First-principles data

According to r2SCAN+rVV10, PbZn₃Te₄ in R3m has a conventional cell volume (hexagonal axes) of 763.1 Å³, a number of formula units Z of 3 and a volume per atom of 31.79 Å³.
At the vdW-DF-cx level, LiLaPbP₂ in Pmmm shows a conventional cell volume of 108.9 Å³ and a number of atoms in the cell of 5.
At the PET-MAD (a learned potential that was trained on r2SCAN), at its own relaxed structure and not DFT's level, AuCu3-type YPd₃ shows a conventional cell volume (4 atoms) of 68.68 Å³.
According to rMS-RPBEl, PtAgCu in P3m1 has a conventional cell volume (3 atoms) of 43.65 Å³.
At the HSE06 level, La₆In₂SnGe in F222 shows a conventional cell volume of 1255 Å³ and a number of formula units Z of 4.
According to PBE, K₃OI in Pm3̄m has a conventional cell volume (5 atoms) of 155.5 Å³ and a volume per atom of 31.10 Å³.
According to PBEsol, Ta₃Si₂ in P4/mbm has a conventional cell volume (Z = 2) of 154.5 Å³.
According to r2SCAN, Mn₇Si₃O₁₄ in P2₁ has a conventional cell volume (48 atoms) of 541.0 Å³.
At the r2SCAN level, tausonite (SrTiO₃) shows a conventional cell volume of 59.60 Å³ and a number of atoms in the cell of 5.
According to PET-MAD-S 1.6+D3(BJ) (machine-learned potential), CdZn3Se3Te in Imm2 has a conventional cell volume of 805.0 Å³ and a number of atoms in the cell of 32.
According to r2SCAN+U+rVV10, inverse spinel CuGa₂O₄ in Imma has a conventional cell volume (28 atoms) of 283.6 Å³.
At the PBEsol level, TaWNbRu in F-43m shows a conventional cell volume (Z = 4) of 253.4 Å³ and a volume per atom of 15.84 Å³.
According to HSE03+SOC, Y₃SbBi₂ in P3̄m1 has a conventional cell volume of 183.9 Å³, a number of formula units Z of 1 and a volume per atom of 30.66 Å³.
According to PBEsol, MgPb₂Sn₂Te₅ in Imm2 has a conventional cell volume of 622.0 Å³ and a number of formula units Z of 2.
At the PBE+U level, lithiophilite (LiMnPO₄) shows a conventional cell volume (28 atoms) of 312.2 Å³ and a volume per atom of 11.15 Å³.
According to r2SCAN, Nb₄Rh₄As₃P in Pm has a conventional cell volume of 181.5 Å³ and a number of formula units Z of 1.
At the PBE level, Pd₂BiAsBr₂ in P2₁ shows a conventional cell volume (12 atoms) of 309.5 Å³ and a volume per atom of 25.79 Å³.
At the MACE-MPA-0 (machine-learned potential) level, BaCaCu4O6 in Pmm2 shows a conventional cell volume (12 atoms) of 170.5 Å³.
According to SCAN, Pt in Fm3̄m has a conventional cell volume of 59.74 Å³, a number of atoms in the cell of 4 and a volume per atom of 14.94 Å³.
At the SevenNet-l3i5 (machine-learned potential) level, Ca₄Pt₄SiGe₃ in R3 shows a conventional cell volume (hexagonal axes, 36 atoms) of 816.1 Å³.
According to r2SCAN, WMoIrCu in Pmm2 has a conventional cell volume (4 atoms) of 57.41 Å³.
According to vdW-DF-C09, HgSb2S4 in C2/m has a conventional cell volume of 669.4 Å³, a number of formula units Z of 4 and a volume per atom of 23.91 Å³.
At the LDA level, Si₇C in Cm shows a conventional cell volume of 268.8 Å³ and a number of atoms in the cell of 16.
At the r2SCAN level, Ta₃Zr₃CN₂ in P3m1 shows a conventional cell volume of 134.0 Å³, a number of atoms in the cell of 9 and a volume per atom of 14.89 Å³.